La2Pd4AuSi3 (P-4m2) by r2SCAN => lightness in the CIE L*a*b* color space 75, CIELAB a* 4, color parameter b* 0.00, CIELAB chroma 4